* PbGe5Te6 (space group No. 156): r2SCAN+rVV10 cell volume V 345.0 Å³, number of atoms in the cell 12
* Al2GaInN4 (space group No. 111): optB86b-vdW cell volume V 95.79 Å³, number of formula units Z 1
* GaMo2C (space group No. 166): GGA-PBEsol cell volume V (hexagonal axes) 158.7 Å³, number of atoms in the cell 12, volume per atom 13.22 Å³
* InScYN3 (space group No. 156): GGA-PBE cell volume V (6 atoms) 78.50 Å³
* Rh2BaF12 (space group No. 2): PET-OMat-S+D3(BJ) (machine-learned potential) cell volume V 219.7 Å³, number of formula units Z 1
* BaSrZnAg (space group F-43m): MS2 cell volume V (Z = 4) 502.5 Å³
* Mg3Cs2SiAs4 (space group No. 21): r2SCAN+rVV10 cell volume V (20 atoms) 558.8 Å³
* scheelite-type ZnSrF4: PET-MAD-S 1.6+D3(BJ) (machine-learned potential) cell volume V (Z = 4) 341.2 Å³
* CrB-type yttrium monosilicide (space group No. 63): r2SCAN+rVV10 cell volume V 172.6 Å³, number of atoms in the cell 8
* cubic cadmium telluride: r²SCAN cell volume V (8 atoms) 282.0 Å³
* Ti3ZrN4 (space group No. 123): GFN1-xTB (tight binding) cell volume V 76.04 Å³, number of formula units Z 1, volume per atom 9.505 Å³
* MoCrLa2O8 (space group No. 5): GGA-PBEsol cell volume V 318.2 Å³, number of formula units Z 2
* B4AsP3 (space group P-43m): r2SCAN+rVV10 cell volume V 96.72 Å³, number of atoms in the cell 8
* Pd2PSb2Cl (space group No. 4): vdW-DF cell volume V (12 atoms) 273.7 Å³
* UCaBa2O6 (space group No. 14): r²SCAN cell volume V (20 atoms) 327.6 Å³
* AlSi3As (space group Cc): GGA-PBE cell volume V 441.8 Å³, number of atoms in the cell 20